Computed values

- P6222 NbSi2(10-10) on R-3m NaInSe2(10-14): r²SCAN+rVV10 (remark: this method failed a lab check: work of separation) work of separation 1.34 J/m²
- Ag2HgSnS4 [Pmn21], electrons: r²SCAN with spin–orbit coupling (remark: The undoped crystal's own electrons and holes change the coefficient by 10 μV/K or more up to 10¹⁸ per cm³ at 600 K and up to 10¹⁹ at 900 K, and the second set's often at heavier doping and lower temperature too. Those values hang on the gap, and on giving electrons and holes the same relaxation time. r2SCAN usually makes a gap too narrow. HSE06 gives these bands a gap of 1.04 eV) Seebeck coefficient at 600 K (doping 1e+18 per cm³) -271 μV/K, Seebeck coefficient at 600 K (doping 1e+19 per cm³) -132 μV/K, Seebeck coefficient at 600 K (doping 1e+20 per cm³) -48 μV/K
- KCuMn2Br8 [P-3]: r²SCAN+U+rVV10 net magnetic moment 0.67 μB/atom
- Ba5(BO3)3Cl [C2221]: DFT-r2SCAN formation energy -3.05 eV/atom
- La2TaNbO8 [C2], +0.8% biaxial strain in the (100) plane: DFT-HSE06 lattice constant a 7.294 Å, lattice constant b 11.57 Å, lattice constant c 5.202 Å, density 6.771 g/cm³, mean distance to the nearest neighbour 1.971 Å, shortest distance from O to its first shell of neighbours 1.838 Å
- Sn2Pb2STe2Se [Pm]: r²SCAN+rVV10 lowest optical phonon at the zone centre (negative if imaginary) 22.67 cm⁻¹
- A15 V3Ir, Ni substituting for Ir (Ni_Ir), 1-in-8 replacement: r²SCAN+rVV10 density of states within about 0.4 eV of the Fermi level 0.781 states/eV per atom
- C6H17Ag2N3O5S2 [P21]: r²SCAN+rVV10 mean electron effective mass 1.20 m_e
- Sr2CaMgSe4 [P2/m]: r²SCAN+rVV10 elastic constant (C11) 95.0 GPa, elastic constant (C12) 30.2 GPa, elastic constant (C13) 33.0 GPa, elastic constant (C22) 91.8 GPa, elastic constant (C23) 35.2 GPa, elastic constant (C33) 88.9 GPa
- CaOsF6 [R-3m]: DFT-r2SCAN lowest optical phonon at the zone centre (negative if imaginary) -882.0 cm⁻¹
- HfGe on AlGaN2(000-1): r²SCAN with HSE06 band edges (remark: this method failed its lab check) electron barrier 1.69 eV, hole barrier 2.50 eV
- Na2CdGe2S6 [Cc]: DFT-r2SCAN (remark: signs depend on the cell's orientation) piezoelectric strain coefficient (d31) 5.9 pC/N, piezoelectric strain coefficient (d32) -5.3 pC/N, piezoelectric strain coefficient (d33) 0.6 pC/N, piezoelectric strain coefficient (d35) 27.1 pC/N
- amorphous Sb57Se43: r²SCAN+rVV10 (remark: a learned potential made the glass) density 5.586 g/cm³, Young's modulus 24.597 GPa, mean coordination 2.737, mean bond length 2.739 Å, formation energy -0.084 eV/atom
- CaAl2C2 [P-3m1]: DFT-r2SCAN isochoric specific heat at 298 K 0.758 J/(g K)
- Mg6InSn [P-6m2]: AM05 formation energy -0.11 eV/atom
- CsPuCl4 [P21/c]: DFT-HSE06 theoretical band gap 3.34 eV
- TbNiGa2 [Cmcm]: DFT-r2SCAN interband ε2 (3 eV) 12, interband ε2 (5 eV) 9.1
- tetragonal AgInSe2: rev-vdW-DF2 lattice constant a 6.156 Å, lattice constant c 11.936 Å; vs expt.: a = 6.102, c = 11.69 Å (chalcopyrite, 298 K)
- ZrMo3CN3 [Amm2]: DFT-PBEsol (remark: without LO-TO splitting) highest zone-center phonon frequency 696 cm-1
- K2Na2F5 [C2/m]: DFT-r2SCAN mean Bader basin volume (K) 18.9 Å³, mean Bader basin volume (Na) 8.5 Å³, mean Bader basin volume (F) 17.1 Å³
- Mg3Cu4 [I4/mmm]: DFT-r2SCAN volume 15.1 Å³/atom
- HgAuBr4 [C2/c]: r²SCAN+rVV10 energy above hull 42 meV/atom, cohesive energy 2.05 eV/atom, density 6.67 g/cm³, formation energy with spin-orbit coupling -0.295 eV/atom
- Rb2RuI2Cl4 [C2/m]: r²SCAN+rVV10 hole mass (at 15° from the normal to the ab plane) 3.1 m_e, hole mass (along b) 5.9 m_e, hole mass (at 15° from a) 31 m_e
- KLaS2 [R-3m], Mg on La's site: r²SCAN+rVV10 with HSE06 band edges zero phonon line (electron capture at charge 0) 2.50 eV, relaxation energy (electron capture at charge 0) 1.03 eV, mean phonon energy (electron capture at charge 0) 25 meV, lower bound on the Huang Rhys factor (electron capture at charge 0) 42.2, classical barrier to nonradiative capture (electron capture at charge 0) 0.52 eV, emission peak if radiative (electron capture at charge 0) 1.46 eV